Task: estimate the r2SCAN meta-GGA result for RuNbTa (P3m1, trigonal) (remark: metallic, and in good metals electrons carry most of the heat).
Answer: bulk modulus divided by modulus of rigidity 2.23, longitudinal wave velocity 5.49 km/s, transverse speed of sound 2.91 km/s, average sound velocity 3.25 km/s, θ_D 382 K and minimal lattice thermal conductivity (k_min) 0.98 W/mK

Task: estimate the r²SCAN+rVV10 result for ScAlSe3 (Pnma).
Answer: bulk modulus divided by modulus of rigidity 1.86, longitudinal wave velocity 3.89 km/s, transverse speed of sound 2.18 km/s, average sound velocity 2.42 km/s, θ_D 244 K and minimal lattice thermal conductivity (k_min) 0.53 W/mK

Q: What does r2SCAN meta-GGA give for AlZnAu (Fddd, orthorhombic) (remark: metallic, and in good metals electrons carry most of the heat)?
A: The bulk modulus divided by modulus of rigidity is 5.95, the longitudinal wave velocity is 3.81 km/s, the transverse speed of sound is 1.41 km/s, the average sound velocity is 1.60 km/s, the θ_D is 182 K and the minimal lattice thermal conductivity (k_min) is 0.54 W/mK.

Q: What does r2SCAN meta-GGA give for Zn3Mg7 (C2/m, monoclinic) (remark: metallic, and in good metals electrons carry most of the heat)?
A: The bulk modulus divided by modulus of rigidity is 2.81, the longitudinal wave velocity is 4.70 km/s, the transverse speed of sound is 2.31 km/s, the average sound velocity is 2.59 km/s, the θ_D is 287 K and the minimal lattice thermal conductivity (k_min) is 0.72 W/mK.
In the lab, Zn3Mg7 (amorphous) shows a Debye temperature of 295 K.

Task: estimate the r2SCAN meta-GGA result for CaGeSe2 (P4/mmm, tetragonal).
Answer: bulk modulus divided by modulus of rigidity 1.60, longitudinal wave velocity 4.75 km/s, transverse speed of sound 2.78 km/s, average sound velocity 3.08 km/s, θ_D 316 K and minimal lattice thermal conductivity (k_min) 0.68 W/mK

Task: estimate the r2SCAN meta-GGA result for Pt2PdAgO6 (Cmmm, orthorhombic) (remark: metallic, and in good metals electrons carry most of the heat).
Answer: bulk modulus divided by modulus of rigidity 3.45, longitudinal wave velocity 5.36 km/s, transverse speed of sound 2.45 km/s, average sound velocity 2.76 km/s, θ_D 363 K and minimal lattice thermal conductivity (k_min) 1.1 W/mK

Task: estimate the r²SCAN+U result for CsMoO8P2 (P21/c, monoclinic).
Answer: bulk modulus divided by modulus of rigidity 1.68, longitudinal wave velocity 4.27 km/s, transverse speed of sound 2.46 km/s, average sound velocity 2.73 km/s, θ_D 326 K and minimal lattice thermal conductivity (k_min) 0.82 W/mK

Q: What does r²SCAN+rVV10 give for Na2PbI4 (Cmmm)?
A: The bulk modulus divided by modulus of rigidity is 1.72, the longitudinal wave velocity is 2.31 km/s, the transverse speed of sound is 1.32 km/s, the average sound velocity is 1.47 km/s, the θ_D is 131 K and the minimal lattice thermal conductivity (k_min) is 0.25 W/mK.

Task: estimate the r2SCAN meta-GGA result for Ga6IrRu5 (Immm, orthorhombic) (remark: metallic, and in good metals electrons carry most of the heat).
Answer: bulk modulus divided by modulus of rigidity 2.25, longitudinal wave velocity 5.66 km/s, transverse speed of sound 2.99 km/s, average sound velocity 3.35 km/s, θ_D 418 K and minimal lattice thermal conductivity (k_min) 1.1 W/mK

Q: What does r²SCAN+U give for Ba3FeO5 (Pnma)?
A: The bulk modulus divided by modulus of rigidity is 2.26, the longitudinal wave velocity is 4.27 km/s, the transverse speed of sound is 2.25 km/s, the average sound velocity is 2.52 km/s, the θ_D is 288 K and the minimal lattice thermal conductivity (k_min) is 0.72 W/mK.

Q: What does r2SCAN meta-GGA give for InMnLaS3 (Pnma, orthorhombic)?
A: The bulk modulus divided by modulus of rigidity is 1.99, the longitudinal wave velocity is 3.91 km/s, the transverse speed of sound is 2.15 km/s, the average sound velocity is 2.39 km/s, the θ_D is 245 K and the minimal lattice thermal conductivity (k_min) is 0.54 W/mK.

Q: What does r2SCAN meta-GGA give for Ti8CN2 (C2/m) (remark: metallic, and in good metals electrons carry most of the heat)?
A: The bulk modulus divided by modulus of rigidity is 1.74, the longitudinal wave velocity is 7.93 km/s, the transverse speed of sound is 4.52 km/s, the average sound velocity is 5.03 km/s, the θ_D is 627 K and the minimal lattice thermal conductivity (k_min) is 1.7 W/mK.

Task: estimate the r2SCAN meta-GGA result for Zn2Cu2CaSr (P-3m1, trigonal) (remark: metallic, and in good metals electrons carry most of the heat).
Answer: bulk modulus divided by modulus of rigidity 2.81, longitudinal wave velocity 3.83 km/s, transverse speed of sound 1.88 km/s, average sound velocity 2.11 km/s, θ_D 224 K and minimal lattice thermal conductivity (k_min) 0.54 W/mK

Q: What does r²SCAN+U give for Cr10SrO15 (Cmce, orthorhombic)?
A: The bulk modulus divided by modulus of rigidity is 2.04, the longitudinal wave velocity is 7.46 km/s, the transverse speed of sound is 4.06 km/s, the average sound velocity is 4.53 km/s, the θ_D is 616 K and the minimal lattice thermal conductivity (k_min) is 1.8 W/mK.

Task: estimate the r²SCAN+rVV10 result for GaKSb4 (Pnma, orthorhombic).
Answer: bulk modulus divided by modulus of rigidity 1.41, longitudinal wave velocity 3.17 km/s, transverse speed of sound 1.91 km/s, average sound velocity 2.12 km/s, θ_D 197 K and minimal lattice thermal conductivity (k_min) 0.38 W/mK

Task: estimate the r²SCAN+rVV10 result for CuSrBaS3 (Cmcm, orthorhombic) (remark: metallic, and in good metals electrons carry most of the heat).
Answer: bulk modulus divided by modulus of rigidity 2.41, longitudinal wave velocity 3.63 km/s, transverse speed of sound 1.88 km/s, average sound velocity 2.10 km/s, θ_D 213 K and minimal lattice thermal conductivity (k_min) 0.48 W/mK